Calculated properties

Fe17Sc2C3 (space group R-3m, #166) was studied in DFT-PBEsol, where its volume of the conventional unit cell (hexagonal axes, 66 atoms) equals 731.5 Å³ and its volume per atom equals 11.08 Å³.
Within DFT-HSE06, CuKCs4O2Te (space group P4/mmm, #123) is found to have a unit-cell volume of 328.3 Å³, a number of atoms in the cell of 9 and a volume per atom of 36.48 Å³.